Computed values

amorphous SiO₂/HfO₂ gate stack with 50% P–50% Sr oxide dipole layer by r2SCAN (remark: a learned potential made the glass) -> Δt (thickness added to the stack) 3.15 Å, formation energy per cation from the crystalline oxide -1.48 eV